Task: estimate the DFT-r2SCAN result for PtSc2Ge2 (P4/mbm).
Answer: average interband dielectric loss factor ε″ over the 800–2500 nm band 22